m-HfO2, defect pair of a Li interstitial and Ti replacing Hf (Li_i–Ti_Hf); DFT-HSE06; Eb (Fermi level at the host's own trapped hole's level, positive if bound): 0.34 eV; Eb (Fermi level in the middle of the gap, positive if bound): 0.40 eV; Eb (neutral defects, positive if bound): 2.47 eV
bixbyite In2O3 (Ia-3), interstitial F next to interstitial F; DFT-HSE06 (remark: F_i–F_i(+1) can rearrange into a lower defect; F_i–F_i can rearrange into a lower defect; F_i(+1) can rearrange into a lower defect; F_i can rearrange into a lower defect); Eb (Fermi level at the host's own trapped hole's level, positive if bound): -0.01 eV
MgO, defect pair of Na replacing Mg and N replacing O (Na_Mg–N_O); DFT-HSE06; Eb (Fermi level in the middle of the gap, positive if bound): -0.68 eV; Eb (Fermi level at the conduction band minimum, positive if bound): -0.92 eV; Eb (neutral defects, positive if bound): 1.48 eV
AlN, defect pair of Y replacing Al and Si replacing Al (Y_Al–Si_Al); DFT-HSE06; Eb (Fermi level at the valence band maximum, positive if bound): 0.01 eV; Eb (Fermi level in the middle of the gap, positive if bound): 0.13 eV; Eb (Fermi level at the conduction band minimum, positive if bound): 0.59 eV; Eb (neutral defects, positive if bound): 0.49 eV
SeZn, defect pair of N replacing Se and N replacing Se (N_Se–N_Se); DFT-HSE06 (remark: the host may rearrange around N_Se–N_Se(+2)); Eb ((N_Se-N_Se)^•• formed from N_Se′ + N_Se′ + 4 h⁺, positive if bound): 3.17 eV
HfO4Zr (No. 7), defect pair of Si replacing Hf and Sc replacing Hf (Si_Hf–Sc_Hf), alloy in an ordered configuration; DFT-r2SCAN; Eb ((Sc_Hf-Si_Hf)^× formed from Sc_Hf′ + Si_Hf^•, positive if bound): 0.33 eV; Eb ((Sc_Hf-Si_Hf)′ formed from Sc_Hf′ + Si_Hf^×, positive if bound): 0.13 eV
monoclinic O2Zr (No. 14), defect pair of a vacant Zr site and Cl replacing O (Va_Zr–Cl_O); DFT-HSE06 (remark: Cl_O–v_Zr can rearrange into a lower defect; v_Zr can rearrange into a lower defect); Eb (Fermi level in the middle of the gap, positive if bound): 3.13 eV; Eb (Fermi level at the conduction band minimum, positive if bound): 2.67 eV
alpha-Al2O3 (No. 167), defect pair of La replacing Al and Ca replacing Al (La_Al–Ca_Al); PBE0; Eb ((Ca_Al-La_Al)^•• formed from Ca_Al^• + La_Al^•, positive if bound): 0.42 eV; Eb ((Ca_Al-La_Al)^× formed from Ca_Al^× + La_Al^×, positive if bound): 0.73 eV; Eb ((Ca_Al-La_Al)′ formed from Ca_Al′ + La_Al^×, positive if bound): 0.19 eV
alpha-quartz GeO2, defect pair of a vacant O site and N replacing O (Va_O–N_O); DFT-HSE06 (remark: N_O–v_O(+2) has rearranged away from the named sites; a lower state of N_O–v_O(+2) may be missing); Eb ((N_O-Va_O)^•• formed from N_O^× + Va_O^••, positive if bound): 0.57 eV
alpha-quartz SiO2 (P3221), C on O's site next to Ga on Si's site; DFT-HSE06 (remark: C_O–Ga_Si can rearrange into a lower defect); Eb ((C_O-Ga_Si)^× formed from C_O^• + Ga_Si′, positive if bound): 2.64 eV; Eb ((C_O-Ga_Si)′ formed from C_O^× + Ga_Si′, positive if bound): 0.12 eV; Eb ((C_O-Ga_Si)′′ formed from C_O′ + Ga_Si′, positive if bound): -0.72 eV
h-BN, defect pair of Mg replacing B and Be replacing B (Mg_B–Be_B); DFT-HSE06 (remark: Be_B–Mg_B(0) has rearranged away from the named sites); Eb (neutral defects, positive if bound): 1.71 eV
GaN, defect pair of a F interstitial and a vacant Ga site (F_i–Va_Ga); DFT-HSE06 (remark: v_Ga–F_i(-4) may not be converged; v_Ga–F_i can rearrange into a lower defect; F_i can rearrange into a lower defect); Eb ((Va_Ga-F_i)′′′′ formed from Va_Ga′′′ + F_i′, positive if bound): -0.38 eV